Computed values

## monoclinic tridymite (silicon(IV) oxide) in Cc, Bᵢ
r2SCAN meta-GGA results
remark: with the framework broken
binding energy of a single interstitial B atom: -3.69 eV